Calculated properties

* ordered ScIn$_{0.5}$Al$_{0.5}$O$_3$ in R3: SevenNet-0 (machine-learned potential) unit cell volume (hexagonal axes, 30 atoms) 340.6 Å³
* SrNi$_2$B$_2$ in I4/mmm: r2SCAN unit cell volume (10 atoms) 137.5 Å³, volume per atom 13.75 Å³
* Ag$_4$SiGeS$_6$ in P1: r2SCAN unit cell volume 259.7 Å³, number of formula units Z 1, volume per atom 21.64 Å³
* WMoCSi in Pmm2: r2SCAN unit cell volume 51.49 Å³, number of formula units Z 1
* LaAuO$_3$ in Pnma: r2SCAN unit cell volume 296.2 Å³, number of formula units Z 4
* BaIr2O6 in P-31m: HSE06 unit cell volume 135.6 Å³, number of atoms in the cell 9
* Cd2HgZnS4 in P1: WC unit cell volume (16 atoms) 370.8 Å³
* β-HGaO$_2$ in Pmn2$_1$: PBEsol unit cell volume (8 atoms) 62.58 Å³, volume per atom 7.822 Å³
* Zr$_8$Pt in I4/mmm: PET-MAD-S 1.6 (machine-learned potential) unit cell volume (18 atoms) 394.3 Å³
* Cs2AgAuCl2Br4 in I4/mmm: HSE06 unit cell volume (20 atoms) 699.1 Å³, volume per atom 34.95 Å³
* Na$_3$Pu$_3$TaS$_8$ in R$\bar{3}$m: r2SCAN unit cell volume (hexagonal axes, 45 atoms) 1092 Å³, volume per atom 24.27 Å³
* NaCl$_2$F in P4/mmm: PET-MAD-S 1.6+D3(BJ) (machine-learned potential) unit cell volume 78.76 Å³, number of formula units Z 1, volume per atom 19.69 Å³